We ran r2SCAN on SrLaPt2Zn2 (space group P-3m1) and found that its calculated electronic band gap is 0.00 eV.

We ran PBEsol on V2Rh3 (space group Immm) (P = 4 GPa) (remark: without LO-TO splitting) and found that its highest Γ-point phonon frequency is 269 cm⁻¹.

We ran r²SCAN+rVV10 with HSE06 band edges on a Si-on-Al substitution (Si_Al) in CuHg2AlSe4 (space group I-4) (under the most favorable growth conditions for the defect) and found that its defect formation energy at the valence band maximum (q = +1) is -0.46 eV and its defect formation energy at the valence band maximum (q = 0) is 0.41 eV.

When AgTaO3 (space group C2/m) is calculated with PBEsol, the median ħω of optical transitions is 6.445 eV.

We ran r2SCAN on Na2PdP (space group Cmcm) and found that its wavelength of the reflectance dip is 510 nm and its reflectance at the local minimum of the reflection spectrum is 23 %.

When Sc2MnAuC (space group P4/mmm) is calculated with PBEsol (remark: not the ground state), the elastic constant C33 is 192.3 GPa, the elastic constant C44 is 59.73 GPa, the Poisson's ratio νH in the Hill approximation is 0.068, the longitudinal acoustic velocity (polycrystalline average) is 4.598 km/s, the speed of sound (shear waves, polycrystal) is 3.130 km/s and the Debye temperature from elastic wave velocities is 410.6 K.

We ran r²SCAN+rVV10 on K3Ag3P2 (space group R-3m) and found that its heat of formation is -0.39 eV per atom.

When Zr substituting for U in UIr2 (space group Fd-3m) (1 in 8) is calculated with PBEsol, the density of electronic states g(E) within roughly 0.4 eV on either side of the Fermi level is 1.659 states/eV per atom, the spin polarization around the Fermi energy is 29.54 % and the max. atomic spin moment ms is 1.150 μB.